crystal	space group	system	functional	remark	result
amorphous Sb45Se55	-	-	r²SCAN+rVV10	a learned potential made the glass	harmonic heat capacity (100 K) 0.197 J/(g K); harmonic heat capacity (150 K) 0.225 J/(g K); harmonic heat capacity (200 K) 0.236 J/(g K); harmonic heat capacity (250 K) 0.242 J/(g K); harmonic heat capacity (300 K) 0.246 J/(g K); harmonic heat capacity (400 K) 0.249 J/(g K)
MgP2	Pna21	at 300 K	DFT-r2SCAN	-	frequency below which heat is carried (50%) 56 cm-1; frequency below which heat is carried (90%) 120 cm-1
trigonal SnSe2(0001)/orthorhombic MoO3(100) interface	-	-	r²SCAN+rVV10 with HSE06 band edges	-	valence offset (film less substrate) 2.55 eV; conduction offset (film less substrate) 0.618 eV
AgBiSn2Se4	P2/m	-	r²SCAN+rVV10	-	wavelength (dip in reflectance) 440 nm; reflectance (dip in reflectance) 54 %
La4GeN2	Cmcm	-	DFT-r2SCAN	-	states at the Fermi level per eV per atom of its element (La 5d) 0.71; states at the Fermi level per eV per atom of its element (La 4f) 0.075; states at the Fermi level per eV per atom of its element (Ge 4s) 0.009; states at the Fermi level per eV per atom of its element (Ge 4p) 0.15; states at the Fermi level per eV per atom of its element (N 2p) 0.072
FePd3Pt4	I4/mmm	-	DFT-r2SCAN	-	colour CIELAB (L*) 87; colour CIELAB (a*) 1; colour CIELAB (b*) 2; colour CIELAB (C*) 2
Ti3Ir3Ge2Si	P-62m	-	DFT-r2SCAN	-	field gradient Vzz (Si) -2.55 ×10²¹ V/m²; field gradient's asymmetry (Si) 0.00
RuRhZnGe	F-43m	-	DFT-r2SCAN	-	permittivity at 633 nm (ε1) 6.3; permittivity at 633 nm (ε2) 15
KAu3TiSe4	P-43m	-	r²SCAN + SOC	-	valence split off energy 0.10 eV; valence spin splitting 0.00 meV; conduction spin splitting 0.00 meV
Sr5Ag2Bi5	C2/m	-	r²SCAN+rVV10	-	states at the Fermi level 0.34 per eV per atom
Ti3NbAl2	P-3m1	(10-12) face	DFT-PBEsol	-	surface energy 2.1 J/m²
6H-BaTcO3	P63/mmc	-	DFT-r2SCAN	-	rms displacement at 298 K (Ba, c) 0.083 Å; rms displacement at 298 K (Ba, perpendicular to c) 0.076 Å; rms displacement at 298 K (Tc, c) 0.055 Å; rms displacement at 298 K (Tc, perpendicular to c) 0.054 Å; rms displacement at 298 K (O, c) 0.081 Å; rms displacement at 298 K (O, perpendicular to c) 0.082 Å
Chevrel-phase EuMo6Se8	-	-	DFT-r2SCAN	-	states at the Fermi level per eV per atom of its element (Eu 5d) 0.099; states at the Fermi level per eV per atom of its element (Eu 4f) 3.63; states at the Fermi level per eV per atom of its element (Mo 4d) 0.61; states at the Fermi level per eV per atom of its element (Se 4p) 0.25
CaTi4O8	P-1	-	r²SCAN+U	-	rms displacement at 298 K (O, a) 0.073 Å; rms displacement at 298 K (O, b) 0.073 Å; rms displacement at 298 K (O, c) 0.087 Å
monoclinic gallium oxide	-	O_i–O_i pair	DFT-HSE06	-	transition level above valence band (+2/0) 1.33 eV; transition level below conduction band (+2/0) 2.85 eV; transition level above valence band (0/-2) 2.89 eV; transition level below conduction band (0/-2) 1.29 eV
chromium phosphate	Pnma	-	r²SCAN+U	-	effective density of valence states at 300 K 2.5e+20 per cm³; distance to the next valence band of its spin 0.00 eV; distance to the valence top of the other spin 0.88 eV